DFT results

Q: What does DFT (r2SCAN) give for monoclinic FePd6Cu2 in C2/m?
A: The unit cell volume (Z = 2) is 251.8 Å³.

Q: What does DFT (PBEsol) give for diamond-cubic germanium in Fd-3m?
A: The unit cell volume is 185.4 Å³, the number of atoms in the cell is 8 and the volume per atom is 23.18 Å³.

Q: What does r2SCAN+U give for monoclinic CuFeRu2O6 in C2/m?
A: The unit cell volume is 1318 Å³ and the number of atoms in the cell is 120.

Task: estimate the PET-MAD-S 1.6 (machine-learned potential) result for trigonal MgCdZn2Te4 in P3m1.
Answer: unit cell volume 251.2 Å³ and number of atoms in the cell 8

Task: estimate the DFT (PBEsol) result for ZrGe3 in Cmcm.
Answer: unit cell volume 286.7 Å³, number of formula units Z 4 and volume per atom 17.92 Å³

Q: What does DFT (PBEsol) give for tetragonal PtZn3 in I4/mmm?
A: The unit cell volume is 110.0 Å³ and the number of formula units Z is 2.

Q: What does DFT (PBEsol) give for K2CaCdSb2 in P-4m2?
A: The unit cell volume is 201.4 Å³ and the number of atoms in the cell is 6.

Task: estimate the DFT (r2SCAN) result for hexagonal Zr9Nb4O3 in P63/mmc.
Answer: unit cell volume (32 atoms) 574.1 Å³